First-principles data

SevenNet-0 (machine-learned potential) run on MgCd4Se2Te3 (space group I-4m2) finished: cell volume = 660.4 Å³, number of formula units Z = 2
r2SCAN+rVV10 run on HfSSe (space group C2/m) finished: unit cell volume (12 atoms) = 286.8 Å³
PBEsol+D3 run on Li2CdSnS3Se (space group Cm) finished: unit-cell volume (16 atoms) = 357.7 Å³
BEEF-vdW run on ZnPd2In (space group Fm-3m) finished: conventional cell volume = 267.2 Å³, number of formula units Z = 4
r2SCAN run on Cs2CdZrSe4 (space group Fddd) finished: volume of the unit cell (64 atoms) = 2435 Å³
HSE06 run on Ca2Fe2TaN5 (space group C2) finished: volume of the unit cell (20 atoms) = 236.0 Å³, volume per atom = 11.80 Å³
PBE+D3 run on HgZnSeTe (space group Pmm2) finished: unit-cell volume = 114.8 Å³, number of atoms in the cell = 4
r2SCAN run on SrCd2GeSi (space group Fmm2) finished: unit cell volume (Z = 4) = 464.4 Å³